Computed values

Formula & Space group & Theory & Field gradient Vzz (O) [×10²¹ V/m²] & Field gradient's asymmetry (O) & Quadrupole coupling size (O) [MHz] & Highest NQR line (O) [MHz] & Field gradient Vzz (Se) [×10²¹ V/m²] & Field gradient's asymmetry (Se) \\
\hline
La$_{2}$CdO$_{2}$Se$_{2}$ & P4$_{2}$/nmc & r2SCAN meta-GGA & 0.58 & 0.25 & 0.359 & 0.106 & -15.4 & 0.45 \\